Simulation summary

When tetragonal BiNiPbF (P4/nmm, tetragonal) (ε_[001] = +0.75%, uniaxial) is calculated with PBEsol+DMFT, the calculated E$_g$ is 0.00 eV.
When hexagonal Rh$_6$BaSiSb$_3$ (P$\bar{6}$m2, hexagonal) is calculated with DFT (r2SCAN), the main component V$_{zz}$ of the EFG tensor at Ba is -0.57 ×10²¹ V/m², the quadrupole asymmetry parameter for barium is 0.00, the size of the Ba NMR quadrupolar coupling C$_Q$ is 3.24 MHz, the highest zero-field quadrupole resonance frequency of the Ba nuclei is 1.62 MHz, the main component V$_{zz}$ of the EFG tensor at Si is -0.01 ×10²¹ V/m² and the main component V$_{zz}$ of the EFG tensor at Sb is 11.9 ×10²¹ V/m².
We ran MACE-MPA-0 (machine-learned potential) on orthorhombic Y$_3$LuN$_2$Bi$_2$ (Imma, orthorhombic) and found that its enthalpy of formation is -1.28 eV atom⁻¹.
We ran a photodiode's simulation (drift-diffusion, with HSE06's gap and AMSET on r²SCAN's bands) on orthorhombic PtGeS (Pca2$_1$, orthorhombic) and found that its bandwidth (BW) as a photodiode is 6.15 GHz, its product of 3 dB bandwidth and QE is 6.15 GHz, its photocurrent density at saturation is 938.0 A/cm² and its quantum efficiency under 355 nm illumination is 100 %.
We ran r²SCAN+rVV10 on trigonal InAuTe (P3m1, trigonal) and found that its width of the hyperbolic region is 0.00 eV and its mean interband ε″ (800–2500 nm) is 28.
When monoclinic Mn$_6$(PO$_4$)$_4$·H$_2$O (Cc, monoclinic) is calculated with hybrid DFT (HSE06), the largest magnitude of the magnetisation integrated over one Mn-centred atomic sphere is 4.29 μB.
When tetragonal Ga$_2$Zn$_2$Li$_2$AsP$_3$ (P$\bar{4}$m2, tetragonal) is calculated with hybrid DFT (HSE06), the volume per atom is 18.1 Å3/atom.
When tetragonal AmOI (P4/nmm, tetragonal) is calculated with r²SCAN+rVV10, the D(E$_F$) is 0.30 per eV per atom.
We ran r²SCAN+rVV10 on monoclinic FeN$_2$Se$_2$ (C2/m, monoclinic) and found that its closest N–N contact distance is 1.09 Å and its NN Fe–Se separation is 2.41 Å.
When rhombohedral Zr$_2$CN (R$\bar{3}$m, rhombohedral) is calculated with r²SCAN with the coupling to phonons, the r2SCAN electronic specific heat coefficient γ, including any spin-orbit correction is 3.48 mJ/(mol K²).
We ran N12 on trigonal AgMgCl$_3$ (P$\bar{3}$1m, trigonal) and found that its average electronic part of the relative permittivity is 3.242, its directionally averaged long-wavelength refractive index is 1.800 and its Δn (n$_e$ − n$_o$) is -0.075.
We ran DFT (PBEsol) on rhombohedral Zn$_2$CdMgTe$_4$ (R3m, rhombohedral) and found that its volume per atom is 30.8 Å3/atom.